Computed values

With r²SCAN+D3, we obtain for amorphous Ge–As–Se–S (5 at.% Ge, 49 at.% As, 36.8 at.% Se and 9.2 at.% S) (remark: a learned potential made the glass) an E<sub>form</sub> of -0.024 eV/atom.